First-principles data

With DFT-HSE06, we obtain for a Ni dopant on a Li site in LiNb₃O₈ [Cmcm, No. 63] (remark: further charges may be stable) a transition level above valence band (+3/+2) of 0.52 eV, a transition level below conduction band (+3/+2) of 3.62 eV, a transition level above valence band (+2/+1) of 0.54 eV, a transition level below conduction band (+2/+1) of 3.61 eV, a transition level above valence band (+1/0) of 3.63 eV and a transition level below conduction band (+1/0) of 0.52 eV.

With DD-RSH-CAM, we obtain for a Si dopant on a Ga site in AgGa₃As₂Se₂ [P-4m2, No. 115] (1d position, fractional coordinates 0, 0, 0.5) a transition level above valence band (+1/0) of 1.19 eV and a transition level below conduction band (+1/0) of 0.00 eV.

Calculations on a Nb dopant on a Mo site in double perovskite Sr₂MgMoO₆ [I4/m, No. 87] with DFT-HSE06 (remark: further charges may be stable) yield a transition level above valence band (+1/-1) of 0.77 eV and a transition level below conduction band (+1/-1) of 2.77 eV.

Calculations on antisite Al on the Si sublattice in Al₂Si₂O₇ [C2/c, No. 15] with DFT-HSE06 (remark: further charges may be stable) yield a transition level above valence band (0/-1) of 1.54 eV and a transition level below conduction band (0/-1) of 5.65 eV.

With r2SCAN with HSE06 band edges, we obtain for N vacancy in InAlN2 [Pna21] (site 4a at 0.1 0.15 0.41) a transition level above valence band (+3/+2) of 0.62 eV, a transition level below conduction band (+3/+2) of 2.16 eV, a transition level above valence band (+2/+1) of 0.68 eV, a transition level below conduction band (+2/+1) of 2.10 eV, a transition level above valence band (+1/0) of 2.75 eV and a transition level below conduction band (+1/0) of 0.03 eV.

Calculations on antisite O on the Br sublattice in Sr₂CuO₂Br [R-3m, No. 166] with DFT-HSE06 (remark: further charges may be stable) yield a transition level above valence band (0/-1) of 0.91 eV and a transition level below conduction band (0/-1) of 3.27 eV.

Calculations on an As monovacancy in SbAs₃Te₆ [P2₁/m, No. 11] (Wyckoff position 2e at (0.58, 0.25, 0.63)) with r2SCAN+rVV10 with HSE06 band edges yield a transition level above valence band (+1/-3) of 0.29 eV and a transition level below conduction band (+1/-3) of 0.37 eV.

Calculations on a C dopant on an O site in La₂(SeO₃)₃ [Pnma, No. 62] (crystallographic site 8d, x/a = 0.06, y/b = 0.66, z/c = 0.76) with DD-RSH-CAM yield a transition level above valence band (+4/+2) of 2.15 eV, a transition level below conduction band (+4/+2) of 4.41 eV, a transition level above valence band (+2/+1) of 2.64 eV, a transition level below conduction band (+2/+1) of 3.93 eV, a transition level above valence band (+1/0) of 3.23 eV and a transition level below conduction band (+1/0) of 3.33 eV.

Calculations on interstitial H in Cu2CdGeTe2S2 [C2] with DFT-HSE06 yield a transition level above valence band (+1/0) of 1.04 eV and a transition level below conduction band (+1/0) of 0.00 eV.

Calculations on an Al dopant on a Sn site in SrSnF₆ [Fm-3m, No. 225] with DFT-HSE06 (remark: further charges may be stable) yield a transition level above valence band (0/-1) of 2.30 eV and a transition level below conduction band (0/-1) of 5.79 eV.

With r2SCAN+rVV10 with HSE06 band edges, we obtain for H at an interstitial site in Hg₂As₃Br [C2/c, No. 15] a transition level above valence band (+1/-1) of 1.26 eV and a transition level below conduction band (+1/-1) of 0.20 eV.

With r2SCAN with HSE06 band edges, we obtain for Li at an interstitial site in YF₃ [P6₃/m, No. 176] (remark: further charges may be stable) a transition level above valence band (+1/0) of 8.78 eV and a transition level below conduction band (+1/0) of 1.65 eV.

With DFT-HSE06, we obtain for F on Se's site in Cu2Ga2SeS3 [C2] a transition level above valence band (+1/-1) of 1.38 eV and a transition level below conduction band (+1/-1) of 0.56 eV.

Calculations on a Cl dopant on an O site in V₂O₅ [Pnma, No. 62] (4c site (0.29, 0.25, 0.88)) with r2SCAN+rVV10 with HSE06 band edges yield a transition level above valence band (+1/0) of 2.65 eV and a transition level below conduction band (+1/0) of 0.91 eV.

With r2SCAN with HSE06 band edges, we obtain for a N dopant on a S site in AgScS₂ [P-3m1, No. 164] a transition level above valence band (0/-1) of 0.01 eV and a transition level below conduction band (0/-1) of 1.92 eV.

Calculations on a Cd monovacancy in Rb₂Cd(SeO₃)₂ [R-3m, No. 166] with DFT-HSE06 yield a transition level above valence band (0/-1) of 1.06 eV, a transition level below conduction band (0/-1) of 4.39 eV, a transition level above valence band (-1/-2) of 1.21 eV and a transition level below conduction band (-1/-2) of 4.24 eV.

Calculations on a Ho dopant on a W site in WO₃ [P-42₁m, No. 113] with r2SCAN with HSE06 band edges (remark: The perfect crystal gains by a distortion that a defect or a carrier set off in another calculation, so it is probably unstable at 0 K, and these numbers are for the undistorted form; 4f levels left out) yield a transition level above valence band (+1/0) of 0.33 eV and a transition level below conduction band (+1/0) of 2.14 eV.

With DFT-HSE06, we obtain for O on As's site in SrAs [P-62m] (site 4h at 1/3 2/3 0.21) (remark: further charges may be stable) a transition level above valence band (+1/-1) of 0.21 eV and a transition level below conduction band (+1/-1) of 0.45 eV.

With r2SCAN with HSE06 band edges, we obtain for an Al dopant on a Ti site in Ti₂SnO₆ [P-31m, No. 162] (remark: further charges may be stable) a transition level above valence band (0/-1) of 0.85 eV and a transition level below conduction band (0/-1) of 2.62 eV.

Calculations on a Li dopant on a Ca site in CaZn₂As₂ [P-3m1, No. 164] with DD-RSH-CAM yield a transition level above valence band (0/-1) of 0.01 eV and a transition level below conduction band (0/-1) of 1.34 eV.

Calculations on F on O's site in Na2Te2O5 [C2/c] (site 8f at 0.15 0.5 0.25) with DFT-HSE06 yield a transition level above valence band (+1/-1) of 2.79 eV and a transition level below conduction band (+1/-1) of 1.29 eV.

Calculations on a Li dopant on a Cd site in BeCdGe₂P₄ [I-4, No. 82] with DD-RSH-CAM yield a transition level above valence band (0/-1) of 0.04 eV and a transition level below conduction band (0/-1) of 1.71 eV.

Calculations on a Eu dopant on a Sr site in Sr₂Sc₂(B₂O₅)(BO₃)₂ [P-1, No. 2] with r2SCAN with HSE06 band edges yield a transition level above valence band (+1/0) of 2.89 eV and a transition level below conduction band (+1/0) of 3.57 eV.

With DFT-HSE06, we obtain for a Li dopant on a Ca site in Ba₂Ca(BO₃)₂ [C2/m, No. 12] (remark: further charges may be stable) a transition level above valence band (0/-1) of 0.67 eV and a transition level below conduction band (0/-1) of 5.23 eV.